compound & symmetry & method & result \\
\hline
orthorhombic GeNbS$_{3}$ & #62 & r2SCAN+rVV10 & mean Bader charge (Ge) 0.92 e; mean Bader charge (Nb) 1.81 e; mean Bader charge (S) -0.91 e \\
tetragonal CuTi$_{10}$Sb$_{5}$ & #97 & DFT-r2SCAN & mean Bader charge (Ti) 0.97 e; mean Bader charge (Cu) -1.30 e; mean Bader charge (Sb) -1.68 e \\
monoclinic Re$_{4}$KO$_{8}$F$_{13}$ & #5 & r2SCAN+rVV10 & mean Bader charge (K) 0.92 e; mean Bader charge (Re) 3.21 e; mean Bader charge (O) -0.69 e; mean Bader charge (F) -0.63 e \\
monoclinic Na$_{2}$H$_{4}$TeO$_{6}$ & #15 & r2SCAN+rVV10 & mean Bader charge (Na) 0.89 e; mean Bader charge (H) 0.63 e; mean Bader charge (Te) 3.40 e; mean Bader charge (O) -1.28 e \\
tetragonal IrRhCo$_{2}$Ti$_{2}$Si$_{2}$ & #115 & DFT-r2SCAN & mean Bader charge (Ti) 1.46 e; mean Bader charge (Co) -0.11 e; mean Bader charge (Rh) -1.26 e; mean Bader charge (Ir) -1.74 e; mean Bader charge (Si) 0.16 e \\
tetragonal Ga$_{4}$AgNi$_{3}$La$_{2}$ & #115 & DFT-r2SCAN & mean Bader charge (La) 1.53 e; mean Bader charge (Ni) -0.63 e; mean Bader charge (Ag) -0.57 e; mean Bader charge (Ga) -0.15 e \\
orthorhombic CrCaSrF$_{7}$ & #62 & r2SCAN+U & mean Bader charge (Sr) 1.75 e; mean Bader charge (Ca) 1.70 e; mean Bader charge (Cr) 2.06 e; mean Bader charge (F) -0.79 e \\
monoclinic RuTl$_{3}$Br$_{2}$F$_{6}$ & #12 & DFT-r2SCAN & mean Bader charge (Tl) 0.79 e; mean Bader charge (Ru) 2.48 e; mean Bader charge (Br) -0.62 e; mean Bader charge (F) -0.60 e \\
cubic IrMgTb$_{4}$ & #216 & DFT-r2SCAN & mean Bader charge (Tb) 0.82 e; mean Bader charge (Ir) -2.58 e \\
Y3Rh3Zn & Cmcm & DFT-r2SCAN & mean Bader charge (Y) 1.61 e; mean Bader charge (Rh) -1.58 e; mean Bader charge (Zn) -0.10 e \\
triclinic OsY$_{6}$I$_{10}$ & #2 & r2SCAN+rVV10 & mean Bader charge (Y) 1.72 e; mean Bader charge (Os) -3.11 e; mean Bader charge (I) -0.72 e \\
monoclinic FeLi$_{3}$H$_{7}$ & #8 & DFT-r2SCAN & mean Bader charge (Li) 0.89 e; mean Bader charge (Fe) 0.52 e; mean Bader charge (H) -0.46 e \\
monoclinic HgTl$_{2}$TeSe & #11 & r2SCAN+rVV10 & mean Bader charge (Tl) 0.49 e; mean Bader charge (Hg) 0.18 e; mean Bader charge (Te) -0.42 e; mean Bader charge (Se) -0.75 e \\
BeSO4·4H2O & I-4c2 & r2SCAN+rVV10 & mean Bader charge (Be) 1.77 e; mean Bader charge (H) 0.67 e; mean Bader charge (S) 4.08 e; mean Bader charge (O) -1.40 e \\
triclinic C$_{14}$H$_{20}$O$_{2}$S & #1 & r2SCAN+rVV10 & mean Bader charge (C) 0.00 e; mean Bader charge (H) 0.06 e; mean Bader charge (O) -1.24 e; mean Bader charge (S) 1.30 e \\
monoclinic ZnIrRh$_{6}$ & #12 & DFT-r2SCAN & mean Bader charge (Rh) -0.06 e; mean Bader charge (Ir) -0.15 e; mean Bader charge (Zn) 0.49 e \\